Experimentally, CaCuP2O7 (P21/c) has a static permittivity of 7.33 (ceramic, at microwave frequency). r²SCAN+D3, with HSE06's ε∞ predicts that CaCuP2O7 (P21/c, #14) has a static dielectric constant κ of 7.5.

PBEsol gives CaC2N2Se2 (C2/c) a static dielectric constant κ of 8.6.

PBEsol predicts that Ti3Pt3Ge2Sn (I-4m2) (remark: doubtful) has a static dielectric constant κ of 24.7.

PBEsol predicts that CsLiSnBr6 (P312, #149) has a static dielectric constant κ of 6.7.

PBEsol predicts that PbZnOTe (P63mc, #186) has a static dielectric constant κ of 26.9.

r²SCAN and HSE06 predicts that Cu2ZnO3 (Pmmn, #59) has a static dielectric constant κ of 12.5.

r²SCAN+D3(BJ)-ATM gives Fr2LuAgBr6 (Fm-3m, #225) (-0.75% uniaxial strain along [110]) a static dielectric constant κ of 8.5.

PBEsol predicts that LiClF2 (R-3m, #166) (remark: doubtful: two programs disagree under PBEsol) has a static dielectric constant κ of 17.5.

r2SCAN predicts that GeSi (P-6m2) has a static dielectric constant κ of 12.8.

r2SCAN gives TlSbF4 (P21/c, #14) a static dielectric constant κ of 17.9.

r2SCAN predicts that CuPtRhS4 (Imma, #74) has a static dielectric constant κ of 15.1.

PBEsol predicts that CaPdF6 (Fm-3m, #225) (+2% biaxial strain in the (111) plane) has a static dielectric constant κ of 5.0.